Simulation summary

[DFT (r2SCAN)] CuGa/amorphous HfSiO₄ (remark: a learned potential made the glass; this method failed a lab check: effective work function on HfO₂): effective work function = 4.241 eV
[DFT (r2SCAN)] crystalline Hf₃TaC₄/amorphous ZrO₂ (remark: a learned potential made the glass; this method failed its lab check): effective work function = 3.892 eV
[DFT (r2SCAN)] crystalline HfC on amorphous Al2O3 with 4.5 O/nm² between them (remark: a learned potential made the glass; this method failed its lab check): effective work function = 3.668 eV
[DFT (r2SCAN)] Ca₃Y/amorphous HfO₂ (remark: a learned potential made the glass; this method failed a lab check: effective work function on HfO₂): effective work function = 3.24 eV
[DFT (r2SCAN)] crystalline MoZrN₂/amorphous Al₂O₃, interfacial oxygen 4.5 nm⁻² (remark: a learned potential made the glass; this method failed its lab check): effective work function = 4.836 eV
[DFT (r2SCAN)] Pt₃Ti/amorphous ZrO₂ (remark: a learned potential made the glass; this method failed a lab check: effective work function on HfO₂): effective work function = 4.660 eV
[DFT (r2SCAN)] largely disordered HfZn on amorphous HfO2 (remark: a learned potential made the glass; this method failed its lab check): effective work function = 3.618 eV
[DFT (r2SCAN)] Ta3Os on amorphous Al2O3 (remark: a learned potential made the glass; this method failed a lab check: effective work function on HfO₂): effective work function = 3.928 eV
[DFT (r2SCAN)] AuTa/amorphous SiO₂ (remark: a learned potential made the glass): effective work function = 4.31 eV, work function of the parted electrode = 4.42 eV, unrelaxed work of separation = 0.355 J/m²
[DFT (r2SCAN)] largely disordered Ba3Nb on amorphous HfO2 with 4.5 O/nm² between them (remark: a learned potential made the glass; this method failed its lab check): effective work function = 3.397 eV
[DFT (r2SCAN)] LuMo/amorphous Al₂O₃ (remark: a learned potential made the glass; this method failed a lab check: effective work function on HfO₂): effective work function = 3.45 eV
[DFT (r2SCAN)] crystalline Ti₃VN₄/amorphous HfO₂, interfacial oxygen 4.5 nm⁻² (remark: a learned potential made the glass; this method failed its lab check): effective work function = 5.128 eV